First-principles data

r2SCAN+rVV10 predicts that hexagonal RbBaBi (space group P6<sub>3</sub>/mmc) has a volume of the conventional unit cell of 248.4 Å³ and a number of formula units Z of 2.
r2SCAN+rVV10 gives tetragonal Sc<sub>5</sub>SiTe<sub>4</sub> (space group I4/m) a volume of the conventional unit cell of 488.0 Å³ and a number of formula units Z of 2.
r2SCAN predicts that rhombohedral Na<sub>2</sub>Mn<sub>2</sub>Cl<sub>3</sub>F<sub>3</sub> (space group R32) has a volume of the conventional unit cell (hexagonal axes) of 534.3 Å³ and a number of formula units Z of 3.
r2SCAN predicts that hexagonal Zr<sub>3</sub>MnCuAs<sub>4</sub> (space group P6<sub>3</sub>mc) has a volume of the conventional unit cell (Z = 2) of 343.3 Å³.
r2SCAN predicts that ScGaBiAlO6 (space group R3) has a volume of the conventional unit cell (hexagonal axes) of 325.8 Å³, a number of formula units Z of 3 and a volume per atom of 10.86 Å³.
r2SCAN+rVV10 predicts that cubic YHg (space group Pm-3m) has a volume of the conventional unit cell of 50.08 Å³, a number of formula units Z of 1 and a volume per atom of 25.04 Å³.
r2SCAN+U gives monoclinic MgCoPdO<sub>3</sub> (space group P2/m) a volume of the conventional unit cell of 717.8 Å³, a number of atoms in the cell of 72 and a volume per atom of 9.970 Å³.
r2SCAN gives Zr5Mo (space group P4/mmm) a volume of the conventional unit cell of 130.8 Å³ and a number of formula units Z of 1.
SevenNet-l3i5 (machine-learned potential) gives orthorhombic ZrTeO<sub>4</sub> (space group Cmmm) a volume of the conventional unit cell of 168.4 Å³ and a number of formula units Z of 2.
r2SCAN gives HfWSi2C4 (space group P3m1) a volume of the conventional unit cell of 98.18 Å³, a number of atoms in the cell of 8 and a volume per atom of 12.27 Å³.
PBEsol predicts that ScAu2 (space group I4/mmm) has a volume of the conventional unit cell (Z = 2) of 107.0 Å³ and a volume per atom of 17.83 Å³.
PBEsol gives tetragonal Pb<sub>3</sub>SnS<sub>4</sub> (space group P4/mmm) a volume of the conventional unit cell (Z = 1) of 205.2 Å³.
SCAN+rVV10 predicts that monoclinic CaRu<sub>2</sub>S<sub>4</sub>O<sub>2</sub> (space group C2) has a volume of the conventional unit cell (Z = 2) of 295.9 Å³.
PET-MAD-S 1.6 (machine-learned potential) predicts that cubic TaRu<sub>3</sub> (space group Pm-3m) has a volume of the conventional unit cell (4 atoms) of 58.29 Å³ and a volume per atom of 14.57 Å³.
PBE predicts that orthorhombic ZrTaIr<sub>2</sub>Si<sub>2</sub> (space group Pmn2<sub>1</sub>) has a volume of the conventional unit cell of 186.4 Å³ and a number of formula units Z of 2.
PET-MAD-S 1.6+D3(BJ) (machine-learned potential) gives Sc2InGaAl2N6 (space group C2) a volume of the conventional unit cell of 485.5 Å³ and a number of atoms in the cell of 48.
MACE-MPA-0 (machine-learned potential) gives CaZn3S4 (space group Amm2) a volume of the conventional unit cell (16 atoms) of 382.1 Å³ and a volume per atom of 23.88 Å³.
PET-MAD-S 1.6 (machine-learned potential) gives orthorhombic Zr<sub>6</sub>Ag<sub>3</sub>AlIn<sub>2</sub> (space group Cmmm) a volume of the conventional unit cell of 488.3 Å³ and a number of atoms in the cell of 24.
r2SCAN+rVV10 gives Rb2InHCl6 (space group Cm) a volume of the conventional unit cell (Z = 2) of 534.2 Å³ and a volume per atom of 26.71 Å³.
r2SCAN predicts that rhombohedral SiGe (space group R3m) has a volume of the conventional unit cell (hexagonal axes) of 512.9 Å³, a number of formula units Z of 12 and a volume per atom of 21.37 Å³.
vdW-DF2 predicts that tetragonal RbSn<sub>2</sub>Br<sub>5</sub> (space group I4/mcm) has a volume of the conventional unit cell (32 atoms) of 1155 Å³.
PBEsol+U+SOC gives rhombohedral CdBe<sub>3</sub>STe<sub>3</sub> (space group R3m) a volume of the conventional unit cell (hexagonal axes, 24 atoms) of 541.9 Å³.
r2SCAN predicts that rhombohedral Sm<sub>2</sub>Co<sub>5</sub>Ga<sub>2</sub> (space group R-3m) has a volume of the conventional unit cell (hexagonal axes) of 830.0 Å³ and a number of formula units Z of 6.
PBEsol gives monoclinic WC<sub>2</sub>SiO<sub>8</sub> (space group Pm) a volume of the conventional unit cell of 130.4 Å³ and a number of atoms in the cell of 12.